DFT (r2SCAN) predicts that cubic Yb₂CdPb (Fm-3m) has an orbital-resolved DOS at E_F for Yb 5d (eV⁻¹ per Yb atom) of 0.51, an orbital-resolved DOS at E_F for Yb 4f (eV⁻¹ per Yb atom) of 0.23, an orbital-resolved DOS at E_F for Cd 4d (eV⁻¹ per Cd atom) of 0.003, an orbital-resolved DOS at E_F for Pb 6s (eV⁻¹ per Pb atom) of 0.044 and an orbital-resolved DOS at E_F for Pb 6p (eV⁻¹ per Pb atom) of 0.072.

HSE06+BSE predicts that orthorhombic ordered Sc₀.₂₅Al₀.₇₅N (Amm2) has a n at 589 nm including e–h interaction of 2.305.

r2SCAN+rVV10 gives monoclinic Y₂Co₂Se₅ (C2/c) a density of 5.01 g/cm^3, an energy relative to competing phases of 104 meV atom⁻¹ and a crystal binding energy relative to isolated atoms of 4.82 eV atom⁻¹.

r2SCAN with spin–orbit coupling predicts that conduction electrons in tetragonal ordered Cd₀.₇₅Zn₀.₂₅Te (I-42m) has a maximum power factor divided by relaxation time at 300 K of 1.2 ×10¹⁰ W/(m K² s), a maximum power factor divided by relaxation time at 600 K of 3.2 ×10¹⁰ W/(m K² s) and a maximum power factor divided by relaxation time at 900 K of 5.9 ×10¹⁰ W/(m K² s).

r2SCAN+rVV10 gives rhombohedral Sr₂RhSi (R3m) a Fermi-level density of states of 0.80 per eV per atom.

DFT (r2SCAN) gives orthorhombic Co₂NiGe₂ (Pmma) a Fermi-level density of states of 0.46 per eV per atom.

DFT (r2SCAN) gives tetragonal SmBi₂O₄Br (P4/mmm) an electronic part of the relative permittivity (ε_el) of 5.42, an ionic dielectric constant of 21.0, an optical refractive index of 2.33, a birefringence Δn of 0.180, a normal-incidence reflectivity from ε_∞ of 0.159 and an electronic polarizability volume of 20.3 Å³ per formula unit.

DFT-PBEsol predicts that NbCoSi2 (P4/nmm) has a ΔH_f of -0.63 eV atom⁻¹.